Simulation summary

According to PET-OMAD, quasi-harmonic to first order, on a structure that the potential relaxed and DFT didn't, CaCdSn (P-62m, No. 189) has a MLIP-predicted CLTE at room temperature, averaged over the three axes of 18.7 ×10⁻⁶ K⁻¹, an αa(300 K) from a machine-learned interatomic potential of 19.8 ×10⁻⁶ K⁻¹, an αb (300 K, MLIP) of 19.8 ×10⁻⁶ K⁻¹ and a linear thermal expansion coefficient αc at room temperature calculated with a machine learning interatomic potential of 16.7 ×10⁻⁶ K⁻¹.

According to GGA-PBE, wurtzite BP (P63mc, No. 186) (remark: doubtful: it includes the strain energy of another functional's geometry) has a relative energy vs. the sphalerite-type polymorph of 12.08 meV/atom.

At the optB88-vdW level, Cu3Au-type NbIr3 shows a N(E) within ~0.2 eV of EF of 0.416 states/eV per atom and an average Fermi velocity of 6.029 10⁵ m/s.

According to r2SCAN meta-GGA, GaAl2As2Sb (I-4m2) has an effective mass of electrons of 0.19 m0.